Simulation summary

At the r²SCAN with HSE06 band edges level, a P-for-Si substitution in γ-Y2Si2O7 (P2_1/c) (in the growth environment that most promotes this defect) shows a formation energy in the +1 charge state with the Fermi level at the valence band maximum of -3.13 eV, a formation energy in the -1 charge state with the Fermi level at the valence band maximum of 7.13 eV, a formation energy in the -2 charge state with the Fermi level at the valence band maximum of 13.87 eV and a formation energy in the -3 charge state with the Fermi level at the valence band maximum of 19.77 eV. At the DFT-HSE06 level, GaCrSe3 (P2_1/m) shows a calculated minimum direct band gap of 1.53 eV.